{"compound": "VMnCoAl", "space_group": "P42/mmc", "method": "DFT (r2SCAN)", "remark": "the magnetic order is undecided", "maximum local moment m_max [μ_B]": 2.57, "magnetization [T]": 0.10, "absolute value of the spin polarization at EF [%]": 73}
{"compound": "stibivanite-2M (VSb2O5)", "method": "r2SCAN+U", "calculated smallest direct gap [eV]": 2.13}
{"compound": "Ba2CaMoO6", "space_group": "Fm-3m", "method": "DFT (r2SCAN)", "calculated Kane parameter Ep for the transition across the lowest direct bandgap [eV]": 0.00}
{"compound": "TlPbSeCl", "space_group": "P4/mmm", "method": "hybrid DFT (HSE06)", "calculated smallest direct gap [eV]": 0.45, "calculated band gap with SOC [eV]": 0.00}
{"compound": "B2O3", "space_group": "C2", "method": "DD-r2SCANH", "calculated E_gap [eV]": 12.35, "experiment": "B2O3 (α, hexagonal, P3121): band gap 9.0 eV"}
{"compound": "CoCuAl3", "space_group": "P3m1", "method": "EAM (force field)", "C44 [GPa]": 21.26, "Poisson's ratio (Voigt–Reuss–Hill average)": 0.417, "longitudinal acoustic velocity (polycrystalline average) [km s⁻¹]": 5.077, "transverse acoustic velocity vT in polycrystalline form [km s⁻¹]": 1.913, "Debye characteristic temperature from elastic data [K]": 257.9}
{"compound": "Hf2OsIrP2", "space_group": "P-62m", "system": "no spin", "method": "DFT (r2SCAN)", "calculated density [g/cm3]": 14.68, "cohesive energy of the solid [eV/atom]": 6.83, "density of states at the Fermi level [per eV per atom]": 0.286}
{"compound": "CaYS2", "space_group": "R-3m", "method": "DFT (PBEsol)", "electron-phonon resistivity at 300 K [micro-ohm cm]": 19.7}
{"compound": "KNaZnO2", "space_group": "C2/m", "method": "DFT (r2SCAN)", "heat of formation [eV/atom]": -1.50}
{"compound": "Tl4SiS4", "space_group": "I-4", "method": "r2SCAN+rVV10", "calculated density [g/cm3]": 6.70, "cohesive energy of the solid [eV/atom]": 3.55, "experiment": "Tl4SiS4 (monoclinic): density 6.59 g/cm³ (calculated from lattice parameters, X-ray)"}
{"compound": "Hg3SnF6", "space_group": "P21/c", "system": "gap: G0W0, wavelength: 589, thickness: 500", "method": "r2SCAN with independent particles and G0W0's gap", "polarization anisotropy of the absorption onset [eV]": 0.05, "absorption coefficient at 589 nm [per μm]": 0.00, "electronic contribution to the relative permittivity at the independent-particle level": 3.30, "Abbe number": 18.0}
{"compound": "Mg3Mn2Co2H12", "space_group": "Pm", "method": "DFT (r2SCAN)", "average volume per atom [Å³/atom]": 8.0}
{"compound": "chalcopyrite CdSiAs2", "space_group": "I-42d", "method": "DFT (r2SCAN)", "average volume per atom [Å³/atom]": 23.9}
{"compound": "Ba2InTaO6", "space_group": "P4/mmm", "method": "DFT (PBE)", "calculated E_gap [eV]": 0.81}
{"compound": "CrMo2O6", "space_group": "P42/mnm", "method": "DFT (PBE)", "maximum local moment m_max [μ_B]": 1.98, "magnetization [T]": 0.00, "absolute value of the spin polarization at EF [%]": 0.0, "min(E_non-FM) − EFM [meV per magnetic atom]": -15}
{"compound": "YBeBr", "space_group": "P-3m1", "method": "isotropic Eliashberg theory in PBEsol", "Tc (isotropic Migdal–Eliashberg) [K]": 3.5}
{"compound": "L12 YAl3", "method": "r2SCAN, from the optical spectrum", "free-carrier plasma energy [eV]": 5.95}
{"compound": "G-phase V6Ni16Si7", "method": "DFT (PBEsol)", "calculated E_gap [eV]": 0.00}
{"compound": "fluorite-type CoSi2", "space_group": "Fm-3m", "system": "uniaxial strain ε = +0.75% along [001]", "method": "DFT (PBEsol)", "remark": "without LO-TO splitting", "highest optical phonon frequency at Γ [1/cm]": 342}
{"compound": "InBAsP", "space_group": "I212121", "method": "MACE-MPA-0 (machine-learned potential)", "heat of formation [eV/atom]": 0.07}
{"compound": "RbLi2YF6", "space_group": "Pmma", "method": "DFT (r2SCAN)", "calculated density [g/cm3]": 3.98, "E_hull (compound itself excluded from the hull) [meV per atom]": 87, "cohesive energy of the solid [eV/atom]": 4.91}
{"compound": "Sn4As3", "space_group": "R-3m", "method": "r2SCAN+rVV10", "calculated density [g/cm3]": 6.66, "E_hull (compound itself excluded from the hull) [meV per atom]": -11, "cohesive energy of the solid [eV/atom]": 3.38, "density of states at the Fermi level [per eV per atom]": 0.26}
{"compound": "Na2LaI5", "space_group": "C2/m", "method": "DFT (r2SCAN)", "average volume per atom [Å³/atom]": 43.5}
{"compound": "Ta2SSe3", "space_group": "R3m", "system": "sheet, 1 layer", "method": "PBE+D3(BJ)", "cleaving energy [J m⁻²]": 0.57}